Calculated properties

formula & symmetry & system & theory & energy relative to the unstrained cell [meV/atom] & mean in-plane stress, positive in tension [GPa] \\
\hline
In2GaTe2Se & P-3m1 & +1.5% biaxial strain in the (11-20) plane & r2SCAN+SOC & 2.559 & 1.100 \\